Simulation summary

We ran r²SCAN on Sr2STe in R-3m and found that its atomic volume is 32 Å3/atom.

When HgIn2S4 in Fd-3m is calculated with r²SCAN, the high-frequency dielectric constant is 7.70, the lattice contribution to the static dielectric constant is 10.3, the RI is 2.77, the optical anisotropy Δn is 0.000, the normal-incidence reflectivity from ε$_{∞}$ is 0.221 and the α$_{el}$ is 27.0 Å³ per formula unit.

We ran r²SCAN, from the optical spectrum on CaRhIn2 in Cmcm and found that its free-carrier plasma frequency ω$_{p}$ is 4.74 eV.

We ran HISS on BeCdSeTe in Pmm2 (+0.5% biaxial strain in the (100) plane) (remark: without LO-TO splitting) and found that its highest Γ-point phonon frequency is 474 cm-1.

We ran r²SCAN+SOC on Rb2Cd2Se2S in C2/m and found that its valence-band spin-orbit splitting Δ$_{SO}$ is 0.21 eV, its spin splitting of the valence band is 0.00 meV, its spin-splitting parameter α of the valence band is 0.00 eV Å, its conduction-band spin splitting is 0.00 meV and its linear spin-splitting coefficient of the conduction band is 0.00 eV Å.

We ran GGA-PBEsol on ScSnTh in I4/mmm, #139 and found that its shear modulus is 34 GPa and its Young's modulus is 90 GPa.

When MnPPt$_{5}$ in P4/mmm, #123 is calculated with PBEsol+DMFT, the largest lasting magnetic moment of any d shell in the paramagnetic regime is 4.169 μ_B and the largest instantaneous d-electron local moment is 4.244 μ_B.

We ran LDA on As$_{4}$In$_{5}$N in R3m, #160 and found that its atomic volume is 25 Å3/atom.